CrRb2Cl4 (I4/mmm) was studied in r2SCAN, where its Curie temperature (Tc) equals 279 K, its T_ord (mean field) equals 619 K and its Curie-Weiss temperature θCW equals 619 K. When it is measured, the Curie temperature is 52.4 K (K2NiF4 type, varies with sample preparation). When CrRb2Cl4 (orthorhombically distorted K2NiF4 type, Cmce) is measured, the Curie-Weiss temperature is 92 K.
AgCrOF4 (P-1) was studied in r2SCAN, where its Curie temperature (Tc) equals 429 K, its T_ord (mean field) equals 897 K and its Curie-Weiss temperature θCW equals 897 K.
PdIrTeO6 (P-31c) was studied in r2SCAN, where its Curie temperature (Tc) equals 146 K, its T_ord (mean field) equals 215 K, its Curie-Weiss temperature θCW equals -112 K and its magnon bandwidth equals 285 meV.